DFT results

According to r2SCAN meta-GGA, BaSnTi₂O₇ (#74) has a unit cell volume (Z = 4) of 547.1 Å³.
At the PET-MAD-S 1.6 (machine-learned potential) level, Ge₇C (#215) shows a cell volume of 157.4 Å³ and a number of atoms in the cell of 8.